First-principles data

## BaAgCsBr4 [P21/m]
r²SCAN+rVV10 results
electrons per atom (filled shells, Cs 5p): 6.0
band centre from the valence band top (filled shells, Cs 5p): -7.39 eV
electrons per atom (filled shells, Ag 4d): 9.9
band centre from the valence band top (filled shells, Ag 4d): -2.35 eV
electrons per atom (filled shells, Ba 5p): 6.0
band centre from the valence band top (filled shells, Ba 5p): -12.02 eV